{"compound": "KSnO5P", "space_group": "Pna21, No. 33", "system": "H at an interstitial site, under the most favorable growth conditions for the defect", "method": "r2SCAN with HSE06 band edges", "ΔH_f (E_F = E_VBM + E_g/2) [eV]": 0.21}
{"compound": "ZrNBr", "space_group": "R-3m, No. 166", "system": "Se substituting for Br, under the most favorable growth conditions for the defect", "method": "r2SCAN+rVV10 with HSE06 band edges", "remark": "further charges may be stable", "ΔH_f (E_F = E_VBM + E_g/2) [eV]": 1.00}
{"compound": "ordered W0.5Mo0.5Se2", "space_group": "P-6m2, No. 187", "system": "Nb substituting for Mo, under the most favorable growth conditions for the defect", "method": "r2SCAN+rVV10 with HSE06 band edges", "ΔH_f (E_F = E_VBM + E_g/2) [eV]": -0.27}
{"compound": "ThK2SeS2", "space_group": "C2/m, No. 12", "system": "H at an interstitial site, under the most favorable growth conditions for the defect", "method": "r2SCAN+rVV10 with HSE06 band edges", "ΔH_f (E_F = E_VBM + E_g/2) [eV]": 1.60}
{"compound": "BaAl2Ge2O8", "space_group": "C2/c", "system": "F on O's site, site 8f at 0.05 0.12 0.99, in the growth that favours it most", "method": "r2SCAN with HSE06 band edges", "ΔH_f (E_F = E_VBM + E_g/2) [eV]": 0.85}
{"compound": "SnCuLa3Se7", "space_group": "P63, No. 173", "system": "Mg substituting for La, under the most favorable growth conditions for the defect", "method": "r2SCAN+rVV10 with HSE06 band edges", "remark": "further charges may be stable", "ΔH_f (E_F = E_VBM + E_g/2) [eV]": 0.89}
{"compound": "3R-MoTe2", "space_group": "R3m", "system": "O on Te's site, site 3a at 0 0 0.25, in the growth that favours it most", "method": "r2SCAN+rVV10 with HSE06 band edges", "ΔH_f (E_F = E_VBM + E_g/2) [eV]": 1.04}
{"compound": "Sc3YSe6", "space_group": "P21/m, No. 11", "system": "N substituting for Se, Wyckoff 2e, fractional coordinates (0.45, 0.25, 0.11), defect formation energy minimized over allowed chemical potentials", "method": "r2SCAN with HSE06 band edges", "ΔH_f (E_F = E_VBM + E_g/2) [eV]": 1.22}
{"compound": "tri-alpha-PbO2-type Ta2ZnO6", "system": "vacant Zn site, under the most favorable growth conditions for the defect", "method": "r2SCAN with HSE06 band edges", "ΔH_f (E_F = E_VBM + E_g/2) [eV]": 1.36}
{"compound": "LaInGeS4", "space_group": "P21", "system": "La on In's site, in the growth that favours it most", "method": "r2SCAN+rVV10 with HSE06 band edges", "remark": "further charges may be stable", "ΔH_f (E_F = E_VBM + E_g/2) [eV]": 1.16}
{"compound": "Zn2TaN3", "space_group": "Cmc21", "system": "N on Zn's site, in equilibrium with the phases into which the crystal would decompose", "method": "r2SCAN with HSE06 band edges", "ΔH_f (E_F = E_VBM + E_g/2) [eV]": 5.92}
{"compound": "rock-salt BaSe", "system": "N substituting for Se, under the most favorable growth conditions for the defect", "method": "r2SCAN+rVV10 with HSE06 band edges", "ΔH_f (E_F = E_VBM + E_g/2) [eV]": 1.81}